{"formula": "BiScO4", "sg": "P2/c", "case": "holes", "xc": "HSE06+SOC", "thermoelectric power at 300 K and a carrier density of 1e+18 cm⁻³ [uV/K]": 733, "thermoelectric power at 300 K and a carrier density of 1e+19 cm⁻³ [uV/K]": 535, "thermoelectric power at 300 K and a carrier density of 1e+20 cm⁻³ [uV/K]": 338, "thermoelectric power at 300 K and a carrier density of 1e+21 cm⁻³ [uV/K]": 154}
{"formula": "trigonal Sr3ZnNb2O9", "sg": "P-3m1", "case": "free holes", "xc": "r²SCAN+SOC", "thermoelectric power at 300 K and a carrier density of 1e+18 cm⁻³ [uV/K]": 746, "thermoelectric power at 300 K and a carrier density of 1e+19 cm⁻³ [uV/K]": 548, "thermoelectric power at 300 K and a carrier density of 1e+20 cm⁻³ [uV/K]": 350, "thermoelectric power at 300 K and a carrier density of 1e+21 cm⁻³ [uV/K]": 159}